When SnWO5 [C2, monoclinic] is calculated with r²SCAN, the cell volume V (Z = 4) is 334.0 Å³.
When TaNb3AsP3 [Pmm2, orthorhombic] is calculated with OFR2, the cell volume V is 129.0 Å³, the number of formula units Z is 1 and the volume per atom is 16.12 Å³.
We ran r²SCAN on YGe3 [Pmma, orthorhombic] and found that its cell volume V is 166.3 Å³ and its number of atoms in the cell is 8.
We ran PBE on Pt3Au [Pm-3m, cubic] and found that its cell volume V is 64.55 Å³ and its number of formula units Z is 1.
When SnAu2Ag4In5 [Cm, monoclinic] is calculated with PBE, the cell volume V (Z = 2) is 532.7 Å³.
When Ba4Bi3SbO10 [P1] is calculated with r²SCAN, the cell volume V is 336.7 Å³, the number of atoms in the cell is 18 and the volume per atom is 18.71 Å³.
When SrAgAl3Ga3 [P4mm, tetragonal] is calculated with r²SCAN, the cell volume V (8 atoms) is 162.6 Å³.
We ran PET-OMat-S (machine-learned potential) on Sc3Ag2 [P-3m1, trigonal] and found that its cell volume V is 114.6 Å³, its number of formula units Z is 1 and its volume per atom is 22.92 Å³.
When MgCo6Ge6 [P6/mmm, hexagonal] is calculated with r²SCAN, the cell volume V is 166.0 Å³ and the number of atoms in the cell is 13.
We ran SevenNet-l3i5 (machine-learned potential) on rutile CrO2 [P42/mnm] and found that its cell volume V is 60.06 Å³ and its number of atoms in the cell is 6.
We ran r2SCAN+U on Cs2MnNpO6 [I4/mmm, tetragonal] and found that its cell volume V (Z = 2) is 349.6 Å³.
We ran r²SCAN on BaMg2Pb2 [P4/nmm, tetragonal] and found that its cell volume V (10 atoms) is 305.6 Å³ and its volume per atom is 30.56 Å³.
We ran PET-OMAD-S+D3(BJ) (machine-learned potential) on Hg2STe [P-4m2, tetragonal] and found that its cell volume V (4 atoms) is 115.1 Å³.
When CrC2 [P6222, hexagonal] is calculated with SevenNet-l3i5 (machine-learned potential) (remark: doubtful: it relaxed to a cell whose proportions differ from the given one's by over 8%), the cell volume V is 70.36 Å³, the number of formula units Z is 3 and the volume per atom is 7.817 Å³.
When HfCu3Se4 [P-43m, cubic] is calculated with AM05, the cell volume V (Z = 1) is 180.2 Å³.
When CdHgS2 [P4/mmm, tetragonal] is calculated with LAK, the cell volume V is 88.35 Å³ and the number of atoms in the cell is 4.